ThAg3O4 (Pm-3n, #223) by r2SCAN → shear modulus G 12 GPa, Young's modulus (Y) 36 GPa
MoYO3 (Pnma, #62) by r2SCAN → shear modulus G 72 GPa, Young's modulus (Y) 191 GPa
Pd7B3 (P63mc) by r2SCAN → shear modulus G 56.1 GPa, Young's modulus (Y) 153 GPa, Poisson ratio (ν) 0.36, mass density 10.5 g/cm3, modulus of hydrostatic compression 188 GPa, A^U 0.16
IrSn2O6 (P4_2/mnm, #136) by r2SCAN → shear modulus G 94 GPa, Young's modulus (Y) 247 GPa